Calculated properties

Formula & Space group & Method & Computed band-gap energy [eV] \\
\hline
LaPS4 & No. 58 & DD-r2SCANH with spin-orbit coupling & 3.47 \\